First-principles data

According to PBEsol, Y2ScAlO6 [P21/c] (remark: without LO-TO splitting) has a highest zone-center phonon frequency of 682 cm-1.
According to r2SCAN+D3(BJ), Bi3SbS3Te3 [Pm] (-2.4% uniaxial strain along [010]) (remark: without LO-TO splitting) has a highest zone-center phonon frequency of 241 cm-1.